| formula | symmetry | case | functional | remark | result |
|---|---|---|---|---|---|
| Mg2Ge2Se2STe3 | Cm | - | MACE-MPA-0 (machine-learned potential) | - | volume 26.6 Å³ per atom |
| Zr2PtAu3 | P4mm | - | DFT (r2SCAN) | - | avg. Bader vol. (Zr) 12.8 Å³; avg. Bader vol. (Pt) 21.3 Å³; avg. Bader vol. (Au) 21.1 Å³ |
| Ca2FeNbO6 | No. 14 | - | r²SCAN+U shifted to the HSE06 gap | - | n(0) 2.17; electronic contribution to the dielectric constant 4.69; 589 nm refractive index 2.25; static electronic birefringence 0.013; double refraction for 589 nm light 0.015; Abbe no. 19 |
| Nd2CuO4-type La2PdO4 | - | - | DFT (r2SCAN) | - | reflectance at 450 nm 16 %; reflectance at 550 nm 14 %; reflectance at 633 nm 12 %; reflectance at 650 nm 12 % |
| GaAl2N3 | Cm | - | DFT (r2SCAN) | - | first-neighbor distance r(Al–N) 1.88 Å; first-neighbor distance r(Ga–N) 1.93 Å |
| NdZnI | P-3m1 | - | rev-vdW-DF2 | 4f moments left out; the magnetic order is undecided | magnetization M 0.11 μB/atom |
| Sc2NiZn | No. 65 | - | DFT-PBEsol | - | N(E) within ~0.4 eV of EF 0.705 states/eV per atom |
| IrGa2 | No. 189 | Sn replacing Ga (SnGa) (12-fold site), 1 of 18 replaced | vdW-DF-cx | - | N(E) within ~0.4 eV of EF 0.307 states/eV per atom |
| HfZnIn2 | P4/mmm | - | optB86b-vdW | without LO-TO splitting | highest Γ-point phonon frequency 175 1/cm |
| LaYGa2 | P4/mmm | - | HISS | - | lowest Γ-point phonon frequency excluding acoustic modes (imaginary reported as negative) 81.14 1/cm |
| Rb3LiMn2Cl9 | P-3m1 | - | hybrid DFT (HSE06) | - | theoretical band gap in one spin channel 5.13 eV |
| Ag3Pd | No. 139 | - | hybrid DFT (HSE06) | - | N(E) within ~0.2 eV of EF 0.226 states/eV per atom; average vF 13.04 10⁵ m/s |